First-principles data

When Er on Pd's site in PdB2O4 (I-42d) (site 4a at 0 0 0) is calculated with r²SCAN with HSE06 band edges (remark: further charges may be stable), the FWHM at 300 K of the luminescence from hole capture by a centre of charge 0 is 0.56 eV.
When a trigonal SiO2(10-10)/orthorhombic MgB7(011) stack is calculated with r²SCAN+rVV10, the d_min (film–substrate) is 1.45 Å.
When CoPt3Bi8 (P2/m) is calculated with r²SCAN+rVV10, the lightness (L*) is 83, the a* (CIELAB colour) is -1, the b* is -2 and the C* value in CIELAB color space is 2.
When positive charge carriers (holes) in rhombohedral calcium bismuth telluride (CaBi2Te4) (R-3m, no. 166) is calculated with HSE06+SOC, the thermoelectric power (TEP) at 600 K with doping of 1e+18 per cubic centimetre is -47 uV/K, the thermoelectric power (TEP) at 600 K with doping of 1e+19 per cubic centimetre is 214 uV/K and the thermoelectric power (TEP) at 600 K with doping of 1e+20 per cubic centimetre is 125 uV/K.
When trigonal barium rhodium ruthenium oxide (BaRhRuO6) (P312, no. 149) is calculated with DFT (r2SCAN), the bulk modulus divided by modulus of rigidity is 2.71, the longitudinal elastic wave velocity (v_l) is 5.14 km/s, the shear wave velocity is 2.56 km/s, the average sound velocity is 2.87 km/s, the Debye temp. is 348 K and the amorphous limit of the lattice thermal conductivity is 0.95 W/(m K).
When a Ti substitutional on Ta (Ti_Ta) in double perovskite Sr2InTaO6 (at the allowed chemical potentials that minimize its formation energy) is calculated with r²SCAN with HSE06 band edges (remark: further charges may be stable), the defect formation energy ΔH_D,q (q = +1, E_F = E_V) is 0.61 eV, the defect formation energy ΔH_D,q (q = 0, E_F = E_V) is 1.46 eV, the defect formation energy ΔH_D,q (q = -1, E_F = E_V) is 2.64 eV and the defect formation energy ΔH_D,q (q = -2, E_F = E_V) is 8.12 eV.
We ran r²SCAN+SOC on tetragonal intermetallic FeRh4Ir4 (I4/mmm, no. 139) and found that its MAE per unit volume is 5.24 MJ/m³, its MCA energy is 4.1 meV per magnetic atom and its μ₀M_spin is 0.20 T.
When an As substitutional on Si complexed with the Si vacancy (As_Si–V_Si) in zinc-blende Si0.5Ge0.5 (F-43m, no. 216) (ordered mixed crystal) is calculated with hybrid DFT (HSE06) (remark: As_Si–v_Si(-2) can rearrange into a lower defect), the complex binding energy (positive = bound) for As_Si^1+ + V_Si^3- -> (As_Si–V_Si)^2- is 1.06 eV.
When tetragonal intermetallic Sc5Mg4Al (P4/mmm, no. 123) is calculated with DFT (r2SCAN), the imaginary part of the interband dielectric function at 3 eV is 7.4 and the imaginary part of the interband dielectric function at 5 eV is 8.3.
We ran r²SCAN+SOC on positive charge carriers (holes) in orthorhombic potassium metatitanate (Cmcm, no. 63) and found that its peak thermoelectric power factor per relaxation time at 300 K is 19 ×10¹⁰ W/(m K² s), its peak thermoelectric power factor per relaxation time at 600 K is 36 ×10¹⁰ W/(m K² s) and its peak thermoelectric power factor per relaxation time at 900 K is 40 ×10¹⁰ W/(m K² s).
When La2Ni4PtAs3 (P-4m2) is calculated with DFT (r2SCAN), the Bader volume averaged over La sites is 20.1 Å3, the Bader volume averaged over Ni sites is 13.1 Å3, the Bader volume averaged over Pt sites is 20.5 Å3 and the Bader volume averaged over As sites is 19.3 Å3.
We ran DFT (r2SCAN) on V2W3Cr2 (R-3m) and found that its electronic DOS at the Fermi energy is 0.41 per eV per atom.
We ran r²SCAN+U on Fe10O11 (P-1) and found that its V/N is 10.4 Å^3/atom.
When the (10-12) surface plane of trigonal calcium lanthanum nickel silicide (CaLaNi2Si2) (P-3m1, no. 164) is calculated with PET-MAD, on structures that it relaxed and DFT didn't (remark: on (10−12), nearest to Ni), the MLIP activation barrier E_a for dissociation of adsorbed NH3 at MLIP-optimized geometries is 0.76 eV, the E_TS for NH3 dissociation (relaxed and evaluated with an ML potential) is -0.05 eV and the E_ads(dissociated NH3, adjacent fragments, MLIP//MLIP) is -0.99 eV.
We ran DFT (r2SCAN) on PbHfO4 (Cmmm) and found that its enthalpy of formation is -2.35 eV atom⁻¹.
We ran DFT (r2SCAN) on Y5MgGa4 (P4/mmm) and found that its imaginary part of the interband dielectric function at 3 eV is 11 and its imaginary part of the interband dielectric function at 5 eV is 5.5.
When positive charge carriers (holes) in orthorhombic cesium selenide (Cs2Se3) (Cmc21, no. 36) is calculated with HSE06+SOC, the peak thermoelectric power factor per relaxation time at 300 K is 7.2 ×10¹⁰ W/(m K² s), the peak thermoelectric power factor per relaxation time at 600 K is 8.3 ×10¹⁰ W/(m K² s) and the peak thermoelectric power factor per relaxation time at 900 K is 7.4 ×10¹⁰ W/(m K² s).
When melt-quenched amorphous W0.77Cu0.23 is calculated with DFT (r2SCAN) (remark: a learned potential made the glass; some cells are partly ordered), the volumetric mass density is 16.9 g/cm³.
When tetragonal Na2CaSbH (P4/mmm, no. 123) is calculated with DFT (r2SCAN), the electron density-of-states effective mass is 0.80 m_e, the effective density of states in the conduction band at 300 K is 1.8e+19 cm⁻³, the CB1–CB2 separation is 0.00 eV, the valence-band hole effective mass is 0.41 m_e, the m*_DOS,h is 1.0 m_e and the 300 K effective density of valence-band states N_V is 2.6e+19 cm⁻³.
When the neutral Cl vacancy (V_Cl) (4-fold site) in tetragonal potassium magnesium trichloride (P4/mbm, no. 127) (vs. pure elements, 40 atoms/cell) is calculated with DFT (PBEsol), the formation energy E_f is 4.37 eV.
When triclinic CoSn(SO4)2 (P-1, no. 2) is calculated with r²SCAN+U, the energy above the convex hull is 49 meV per atom, the crystal density is 3.92 g/cm³ and the formation energy per atom including spin-orbit coupling is -1.528 eV atom⁻¹.
We ran HSE06+D3 on rhombohedral ZnGaPS (R3m, no. 160) and found that its V/N is 19.5 Å^3/atom.
When electron transport in hexagonal lithium barium phosphide (LiBaP) (P63/mmc, no. 194) is calculated with r²SCAN+SOC, the thermoelectric power (TEP) at 600 K with doping of 1e+18 per cubic centimetre is -633 uV/K, the thermoelectric power (TEP) at 600 K with doping of 1e+19 per cubic centimetre is -435 uV/K, the thermoelectric power (TEP) at 600 K with doping of 1e+20 per cubic centimetre is -244 uV/K and the thermoelectric power (TEP) at 600 K with doping of 1e+21 per cubic centimetre is -94 uV/K.
We ran r²SCAN+rVV10 on a tetragonal CsAuCl3(001)/tetragonal ZrO2(001) stack and found that its work of separation per unit area is 0.273 J/m^2, its d_min (film–substrate) is 3.09 Å and its dipole potential step across the interface is -1.40 eV.